Calculated properties

* Nb2Ta3 (I4/mmm): DFT-r2SCAN hyperbolic bandwidth 0.00 eV, average imaginary part of the interband relative permittivity (800–2500 nm) 7.6
* AgRhW2 (I4/mmm): DFT-PBEsol elastic stiffness constant C13 189.7 GPa, elastic stiffness constant C33 398.5 GPa, elastic stiffness constant C44 144.9 GPa, direction-averaged Drude plasma frequency 5.283 eV, free-carrier plasma energy in the ab plane 5.580 eV, intraband plasma energy for polarisation parallel to the c axis 4.632 eV
* Na2PSeS2 (C2/m): DFT-r2SCAN formation energy per atom -0.96 eV/atom
* PuLiClF4 (C2/m): r2SCAN shifted to the HSE06 gap RI (long-wavelength limit) 1.68, ε_inf 2.81, index of refraction n for 589 nm light 1.73, long-wavelength birefringence 0.197, refractive-index anisotropy at 589 nm 0.260, Abbe value 12
* GaAlBP3 (Cm), on the lattice of GaAlBAs3: HSE03 computed minimum vertical band gap 1.923 eV, direction-averaged hole mass m_h (harmonic mean) 0.260 m₀
* In2SeS2 (Cc): DFT-r2SCAN bulk modulus B_0 26 GPa
* Ga2CuNi3Zr2 (P3m1): DFT-r2SCAN (remark: metallic, and in good metals electrons carry most of the heat) ratio of bulk to shear moduli (K/G) 2.12, longitudinal sound velocity 5.68 km s⁻¹, transverse speed of sound 3.06 km s⁻¹, mean sound speed 3.41 km s⁻¹, T_D 416 K, theoretical minimum κ_L 1.1 W m-1 K-1
* AlCo6Si (P4/mmm): DFT-r2SCAN Im ε_inter at ħω = 3 eV 11, Im ε_inter at ħω = 5 eV 7.0
* AlFe2LiSi2 (P4mm), double counting: fixed, bands: r2scan, kelvin: 600: r2SCAN+DMFT at 600 K with a fixed double counting magnetic-ion contribution to the states at the poorer edge of the DMFT gap (0 if there is no gap or a wide band sets it) 0.00 %
* ZrCa2O4 (Pbam): G0W0 from r2SCAN computed E_g^QP (G₀W₀) 6.23 eV
* RuMnBiO6 (P42nm): r2SCAN+U density ρ 7.15 g/cm^3
* lithium stannate (Li2SnO3) (Cmc21): SevenNet-0+D3(BJ) (machine-learned potential) mean atomic volume 12.0 Å3/atom